DFT results

Task: estimate the HSE06 result for rhombohedral LaSc2N (#166).
Answer: unit cell volume (hexagonal axes, Z = 3) 248.9 Å³

Task: estimate the MACE-MPA-0+D3(BJ) (machine-learned potential) result for FeC6Sn2N6 (P-3) (remark: doubtful: it relaxed to a cell whose proportions differ from the given one's by over 8%).
Answer: volume of the conventional unit cell 239.9 Å³, number of atoms in the cell 15 and volume per atom 15.99 Å³

Q: What does r2SCAN+rVV10 give for trigonal BaZnOS (#156)?
A: The cell volume is 84.55 Å³ and the number of atoms in the cell is 4.

Task: estimate the r2SCAN+rVV10 result for tetragonal K4Tl2SCl4 (#128).
Answer: unit cell volume (Z = 2) 637.1 Å³ and volume per atom 28.96 Å³

Task: estimate the r2SCAN result for monoclinic Ba3Au2Al4 (#12).
Answer: unit cell volume 518.6 Å³ and number of atoms in the cell 18

Q: What does r2SCAN give for orthorhombic Sr4Al5Ge6 (#36)?
A: The volume of the unit cell (Z = 4) is 1428 Å³.

Task: estimate the r2SCAN+U result for rhombohedral Cs2MoTcCl9 (#160).
Answer: volume of the unit cell (hexagonal axes) 1243 Å³, number of formula units Z 3 and volume per atom 31.87 Å³

Task: estimate the r2SCAN+rVV10 result for hexagonal BaSnCl6 (#176).
Answer: volume of the conventional unit cell (Z = 2) 471.0 Å³ and volume per atom 29.44 Å³

Task: estimate the r2SCAN result for orthorhombic Y3ThP4 (#65).
Answer: unit cell volume 376.6 Å³ and number of formula units Z 2

Q: What does HSE06 give for cubic Ca6SnSiO2 (#225)?
A: The unit cell volume is 868.8 Å³, the number of atoms in the cell is 40 and the volume per atom is 21.72 Å³.

Q: What does r2SCANh give for Mg7OsBe8Si16P32 (P1)?
A: The unit-cell volume (64 atoms) is 1187 Å³.

Q: What does optB88-vdW give for monoclinic KSnBrI2 (#11)?
A: The unit cell volume is 378.0 Å³, the number of formula units Z is 2 and the volume per atom is 37.80 Å³.

Q: What does r2SCAN+rVV10 give for cubic Sr3LaO4 (#221)?
A: The unit cell volume (Z = 1) is 134.6 Å³ and the volume per atom is 16.83 Å³.

Task: estimate the PBE result for tetragonal NaZn2Ge2 (#139).
Answer: volume of the conventional unit cell (10 atoms) 197.2 Å³ and volume per atom 19.72 Å³

Task: estimate the LDA result for tetragonal SnS2 (#136).
Answer: unit-cell volume (6 atoms) 139.8 Å³

Q: What does r2SCAN give for ZnAl2SiN4 (Pc)?
A: The unit cell volume is 165.4 Å³, the number of atoms in the cell is 16 and the volume per atom is 10.34 Å³.

Task: estimate the PBE result for rhombohedral TiNbC2 (#166).
Answer: cell volume V (hexagonal axes, 12 atoms) 128.8 Å³

Task: estimate the HSEsol result for orthorhombic BeAl3As3Se (#31).
Answer: unit-cell volume (Z = 2) 336.6 Å³

Q: What does PET-OMat-S+D3(BJ) (machine-learned potential) give for B-V2O5 (C2/c)?
A: The volume of the unit cell is 290.5 Å³, the number of formula units Z is 4 and the volume per atom is 10.38 Å³.

Q: What does r2SCAN give for tetragonal UFe2P2 (#139) (remark: doubtful)?
A: The unit cell volume (10 atoms) is 142.6 Å³.

Q: What does r2SCAN give for orthorhombic LaMnFeGaGe (#44)?
A: The conventional cell volume is 191.8 Å³, the number of formula units Z is 2 and the volume per atom is 19.18 Å³.

Q: What does r2SCAN give for GaAl3O6 (P-1)?
A: The unit cell volume (20 atoms) is 192.0 Å³.

Q: What does PBE give for monoclinic Nb5Pt3 (#5)?
A: The conventional cell volume (Z = 4) is 548.5 Å³.

Task: estimate the PBEsol result for monoclinic La2TaNbO8 (#5).
Answer: unit cell volume 324.5 Å³ and number of atoms in the cell 24

Q: What does r2SCAN+rVV10 give for NbSeO4 (P1)?
A: The cell volume V is 1109 Å³ and the number of formula units Z is 12.

Q: What does r2SCAN+rVV10 give for triclinic CuHfTaTe5 (#2)?
A: The unit cell volume is 1920 Å³ and the number of atoms in the cell is 64.

Task: estimate the sX-LDA result for trigonal CsLiTeSe (#156).
Answer: conventional cell volume (4 atoms) 134.3 Å³

Q: What does r2SCAN give for orthorhombic Mn2CoIn (#44)?
A: The cell volume (Z = 2) is 121.0 Å³.

Task: estimate the PBEsol result for CoWP (Pnma).
Answer: conventional cell volume 142.3 Å³, number of formula units Z 4 and volume per atom 11.86 Å³

Q: What does LDA give for trigonal ZrMo2Se8 (#164)?
A: The volume of the unit cell is 286.1 Å³ and the number of formula units Z is 1.

Q: What does r2SCAN give for D022 NbPd3 (I4/mmm)?
A: The unit cell volume is 122.2 Å³ and the number of formula units Z is 2.

Q: What does r2SCAN give for trigonal CaY5As4 (#164)?
A: The unit-cell volume is 283.2 Å³ and the number of formula units Z is 1.